Computed values

The (110) surface of TaIrAl (Cmcm) was studied in DFT (r2SCAN), where its specific surface energy equals 2.27 J/m^2.

PtAu$_2$ (10$\bar{1}$1) (P$\bar{3}$m1) (11.6 Å thick film) was studied in TM (remark: doubtful: it includes the strain energy of another functional's geometry), where its specific surface energy equals 1.83 J/m^2.

Cd$_2$MnTe$_3$ (001) (I$\bar{4}$m2) was studied in DFT (r2SCAN), where its specific surface energy equals 0.36 J/m^2.

The (412) surface of SrIrP (P213) was studied in DFT (r2SCAN), where its specific surface energy equals 1.25 J/m^2.

Within DFT (r2SCAN), TaMoNiB$_2$ (121) (Imm2) (NSP calculation) is found to have a specific surface energy of 3.36 J/m^2.

The (001) surface of Th2NiZnGe2 (Pmm2) was studied in DFT (r2SCAN), where its specific surface energy equals 1.33 J/m^2.

D024 TiPd$_3$ (10$\bar{1}$0) (P6$_3$/mmc) was studied in DFT (r2SCAN), where its specific surface energy equals 1.93 J/m^2.

Within DFT (r2SCAN), Ba$_2$PbBiO$_6$ (011) (C2/m) is found to have a specific surface energy of 0.61 J/m^2.

Within DFT (PBEsol), NaAlSe$_2$ (010) (C2/c) (13.2 Å thick film) is found to have a specific surface energy of 0.15 J/m^2.

Ti$_2$GaC MAX phase (10$\bar{1}$0) (13.2 Å thick film) was studied in SevenNet-l3i5 (machine-learned potential), where its specific surface energy equals 2.05 J/m^2.

Within DFT (PBEsol), Eu$_5$Pd$_2$ (001) (C2/c) (7.6 Å thick film) is found to have a specific surface energy of 0.83 J/m^2.

Within hybrid DFT (HSE06), CaPdPtGe$_2$ (100) (P4/nmm) (4.3 Å thick film) (remark: doubtful: it includes the strain energy of another functional's geometry) is found to have a specific surface energy of 0.98 J/m^2.

SrCuNiP$_2$ (100) (I$\bar{4}$m2) (12.0 Å thick film) was studied in hybrid DFT (HSE06) (remark: doubtful: it includes the strain energy of another functional's geometry), where its specific surface energy equals 1.02 J/m^2.

Within DFT (r2SCAN), the (100) surface of TaCoNi (I4mm) (6.2 Å film) (remark: doubtful: it includes the strain energy of another functional's geometry) is found to have a specific surface energy of 2.98 J/m^2.

Within DFT (r2SCAN), VMo$_2$S$_4$ (100) (C2/m) (outermost layer half a plane of V, subsurface S) is found to have a specific surface energy of 0.93 J/m^2.

Within DFT (LDA), Zr$_2$Ge (110) (I4/mcm) is found to have a specific surface energy of 2.38 J/m^2.

La$_5$Ta$_2$O$_{12}$ (11$\bar{2}$) (C2/m) (outermost layer O, subsurface TaO$_4$) was studied in DFT (r2SCAN), where its specific surface energy equals 0.72 J/m^2.

Zr$_3$SiO$_8$ (100) (I$\bar{4}$2m) was studied in DFT (r2SCAN), where its specific surface energy equals 1.50 J/m^2.

VRh$_3$Ga$_2$ (110) (P4/mmm) (8.0 Å thick film) was studied in DFT (PBEsol), where its specific surface energy equals 1.97 J/m^2.

BaGaSbO$_5$ (110) (C2/c) (outermost layer O, subsurface Ba) was studied in DFT (r2SCAN), where its specific surface energy equals 0.76 J/m^2.

The (010) surface of Zr3AlO (Cmcm) was studied in DFT (r2SCAN), where its specific surface energy equals 1.59 J/m^2.

Within r2SCAN+rVV10, KCl$_5$ (001) (Cm) is found to have a specific surface energy of 0.10 J/m^2.

Sc$_3$AlO$_6$ (21$\bar{3}$1) (R$\bar{3}$) was studied in DFT (r2SCAN), where its specific surface energy equals 1.50 J/m^2.

The (0001) surface of SrRuTaO6 (P312) (ending in half a plane of Sr over 3 O) was studied in DFT (r2SCAN), where its specific surface energy equals 0.87 J/m^2.